First-principles data

Calculations on Pt (Fm-3m) with PW91 yield a unit-cell volume (4 atoms) of 63.06 Å³.

Calculations on CePd6O8 (Cmmm) with r²SCAN yield a unit cell volume of 384.0 Å³ and a number of atoms in the cell of 30.

Calculations on orthorhombic Sr(OH)F (strontium hydroxyfluoride) (#31) with r²SCAN yield a unit-cell volume of 116.5 Å³, a number of formula units Z of 2 and a volume per atom of 14.56 Å³.

Calculations on rhombohedral WTi2MoC4 (tungsten titanium molybdenum carbide) (#160) with MACE-MPA-0 (machine-learned potential) yield a volume of the conventional unit cell (hexagonal axes) of 246.5 Å³ and a number of atoms in the cell of 24.

Calculations on FeCo3 (P-6m2) with GGA-PBEsol yield a cell volume V of 42.49 Å³ and a number of formula units Z of 1.

Calculations on monoclinic C2H9N4O4Sb (#9) with rVV10 yield a volume of the unit cell (80 atoms) of 770.0 Å³.

Calculations on orthorhombic Ti-W compound Ti5W (#38) with r²SCAN yield a conventional cell volume of 202.4 Å³, a number of atoms in the cell of 12 and a volume per atom of 16.87 Å³.

Calculations on monoclinic NiCr2O7 (nickel dichromate) (#4) with r2SCAN+U yield a unit cell volume of 299.0 Å³ and a number of atoms in the cell of 20.